SevenNet-l3i5 (machine-learned potential) predicts that V2N [P42/mnm] has a cell volume of 63.34 Å³ and a number of formula units Z of 2.
DFT (PBEsol) gives trigonal Sn6Cu5Au [P-3m1] a unit cell volume (12 atoms) of 227.8 Å³.
DFT (PBEsol) predicts that tetragonal TiCr4Zn11N16 [P-4] has a unit cell volume of 357.8 Å³ and a number of formula units Z of 1.
DFT (r2SCAN) predicts that Sc3AgN [Pm-3m] has a cell volume V of 86.40 Å³ and a number of atoms in the cell of 5.
r2SCAN+rVV10 predicts that monoclinic calcium D-gluconate [C2] has a volume of the conventional unit cell of 789.9 Å³ and a number of atoms in the cell of 98.
DFT (r2SCAN) gives Er5Ni3Al3Ge4 [Pmmn] a unit cell volume (Z = 2) of 538.5 Å³.
r2SCAN+rVV10 gives SnNbS2 [R-3m] a cell volume (hexagonal axes) of 502.8 Å³, a number of formula units Z of 6 and a volume per atom of 20.95 Å³.
DFT (PBEsol) gives cubic AlB3As4 [P-43m] a unit cell volume (Z = 1) of 127.0 Å³.
rev-vdW-DF2 gives monoclinic W2S3Se [Pm] a cell volume of 112.1 Å³ and a number of atoms in the cell of 6.
DFT (r2SCAN) gives monoclinic KZnSO4Cl [P2_1] a unit cell volume (Z = 2) of 282.4 Å³.
DFT (PBEsol) gives AlIn3Si2S2 [C2] a unit-cell volume (16 atoms) of 405.4 Å³.
hybrid DFT (HSE06) predicts that tetragonal PbTa3 [I-42m] has a cell volume of 637.6 Å³ and a number of atoms in the cell of 32.
DFT (PBE) gives Ni2GaAl [P4/mmm] a cell volume V of 49.01 Å³ and a number of formula units Z of 1.
PET-OMat-S (machine-learned potential) predicts that K4CuAlF8 [C2/m] has a volume of the unit cell of 458.6 Å³ and a number of atoms in the cell of 28.
DFT (LDA) gives tetragonal Mg2SSe [P-4m2] a volume of the unit cell of 94.00 Å³ and a number of atoms in the cell of 4.
DFT (r2SCAN) predicts that Nb2V10Au3Hg [Fmm2] has a conventional cell volume of 988.8 Å³ and a number of atoms in the cell of 64.
DFT (PBE) gives tetragonal CuPbO2 [P4/mmm] a conventional cell volume of 56.57 Å³, a number of formula units Z of 1 and a volume per atom of 14.14 Å³.
DFT (PBEsol) predicts that rhombohedral Zn3Be2S4Te [R3m] has a volume of the unit cell (hexagonal axes, 30 atoms) of 562.3 Å³ and a volume per atom of 18.74 Å³.
MACE-MPA-0 (machine-learned potential) gives hexagonal Zn6TiSc2 [P6/mmm] a cell volume V of 149.4 Å³ and a number of formula units Z of 1.
DFT (r2SCAN) gives tetragonal Au5ZrSb [P4/mmm] a unit cell volume of 143.4 Å³, a number of formula units Z of 1 and a volume per atom of 20.49 Å³.
DFT (PBE) predicts that hexagonal MoFe2 [P6_3/mmc] (remark: doubtful) has a cell volume of 146.4 Å³ and a number of atoms in the cell of 12.
r2SCAN+rVV10 predicts that orthorhombic C5H3Br2N [Fmm2] has a cell volume V of 621.2 Å³ and a number of atoms in the cell of 44.
DFT (r2SCAN) gives monoclinic Cu3K2RbCl6 [C2/m] a conventional cell volume (Z = 2) of 885.8 Å³.
DFT (r2SCAN) predicts that hexagonal Co3Fe3LiAsP3 [P-6m2] has a volume of the conventional unit cell of 131.9 Å³, a number of formula units Z of 1 and a volume per atom of 11.99 Å³.